Simulation summary

CsK3Ag2As2 in Pm / r2SCAN+rVV10 / distance to the next valence band: 0.10 eV
PrB$_{2}$C$_{2}$ in P4/mbm, tetragonal / r²SCAN (remark: metallic, and in good metals electrons carry most of the heat) / electronic thermal conductivity by Wiedemann Franz at 300 K: 47 W/(m K) / bulk over shear modulus: 1.38 / longitudinal sound speed: 7.93 km/s / transverse sound speed: 4.81 km/s / mean sound speed: 5.31 km/s / Debye temperature: 705 K / minimum lattice thermal conductivity: 1.9 W/(m K)
Ca2Au4Zn3Al in P-4m2 / r²SCAN / interband ε2 (0.5 eV): 114 / interband ε2 (0.75 eV): 71 / interband ε2 (1 eV): 54 / interband ε2 (1.25 eV): 29 / interband ε2 (1.5 eV): 20 / interband ε2 (2 eV): 12
Y$_{4}$Al$_{4}$O$_{11}$ in P1, triclinic / r²SCAN / electronic permittivity by r2SCAN: 4.64
AcTaO4 in Cmc21 / HSE / volume: 14.2 Å³/atom
amorphous La50Nb50 oxide / r2SCAN+rVV10 (remark: a learned potential made the glass; this method failed its lab check; its conductivities tend to be low) / Allen-Feldman thermal conductivity (100 K): 0.386 W/(m K) / Allen-Feldman thermal conductivity (150 K): 0.507 W/(m K) / Allen-Feldman thermal conductivity (200 K): 0.593 W/(m K) / Allen-Feldman thermal conductivity (250 K): 0.653 W/(m K) / Allen-Feldman thermal conductivity (400 K): 0.751 W/(m K) / Allen-Feldman thermal conductivity (500 K): 0.782 W/(m K)
Pd$_{14}$CuSn in Amm2, orthorhombic / r²SCAN / magnetic moment: 0.18 μB/atom
SrLaCu$_{2}$Ge$_{12}$ in I4/mmm, tetragonal, (100) biaxial strain, ε = +1% / r²SCAN / density of states within about 0.4 eV of the Fermi level: 0.391 states/eV per atom / energy relative to the unstrained cell: 0.881 meV/atom / mean in-plane stress, positive in tension: 0.558 GPa
SrCu4Ga2 in I4/mcm / r²SCAN / daylight through a 10 nm film: 45 % / width of hyperbolic range: 0.00 eV / mean interband ε2 from 800 to 2500 nm: 27
Rb$_{2}$Te(111) grown on Ca$_{2}$Pt$_{3}$O$_{8}$(0001) / r2SCAN+rVV10 / work of separation: 0.963 J/m² / shortest distance across: 2.86 Å / interface dipole: 0.598 eV
K$_{2}$ZnCr$_{4}$O$_{14}$·2H$_{2}$O in P-1, triclinic / r²SCAN / electron Frohlich coupling: 10.1 / mean longitudinal polar phonon: 38 meV
Sr$_{3}$B$_{2}$S$_{6}$ in C2/c, monoclinic / HSE / calculated band gap: 3.26 eV